{"compound": "Fe6GaGe", "space_group": "No. 38", "method": "MS-B86bl", "magnetization M [μB per atom]": 1.7}
{"compound": "ScMgIn", "space_group": "No. 194", "method": "r2SCAN meta-GGA", "Drude plasma energy ħΩ_p [eV]": 3.59, "root mean square (RMS) electron velocity on the Fermi surface [×10⁵ m/s]": 3.98, "ρ_0λ product [×10⁻¹⁶ Ω m²]": 16.9, "minimum unscreened plasma frequency [eV]": 3.46, "ω_p,max [eV]": 3.85, "best-axis ρλ [×10⁻¹⁶ Ω m²]": 14.5}